DFT results

- monoclinic VFe2S4 (space group Cm, #8): vdW-DF-C09 (remark: doubtful: the cells may be in different spin or electronic states, so their differences needn't come from the stated change) near-Fermi-level density of states (DOS, window half-width ≈ 0.2 eV) 0.637 states/eV per atom
- rhombohedral Al5N3P2 (space group R-3m, #166): DFT-LDA near-Fermi-level density of states (DOS, window half-width ≈ 0.2 eV) 0.178 states/eV per atom
- tetragonal Ta2NbGe2 (space group P4/mbm, #127): DFT-LDA near-Fermi-level density of states (DOS, window half-width ≈ 0.2 eV) 0.574 states/eV per atom
- orthorhombic Ru2AgCu3 (space group Amm2, #38), at 6 GPa: AM05 near-Fermi-level density of states (DOS, window half-width ≈ 0.2 eV) 1.190 states/eV per atom
- monoclinic Nb2O2F3(001) (space group C2/c, #15), 8.1 Å film: GGA-PBEsol near-Fermi-level density of states (DOS, window half-width ≈ 0.2 eV) 0.388 states/eV per atom
- orthorhombic TaAlF5 (space group Immm, #71): GGA-PBEsol (remark: doubtful: a missing or small moment may come from starting with too little spin, or none) near-Fermi-level density of states (DOS, window half-width ≈ 0.2 eV) 1.379 states/eV per atom
- hexagonal Nb2Mo3N5 (space group P-6m2, #187), on the lattice of W2Mo3N5: r²SCAN near-Fermi-level density of states (DOS, window half-width ≈ 0.2 eV) 0.370 states/eV per atom
- rhombohedral Mg2AgO6Cl (space group R3, #146): EV93 near-Fermi-level density of states (DOS, window half-width ≈ 0.2 eV) 0.946 states/eV per atom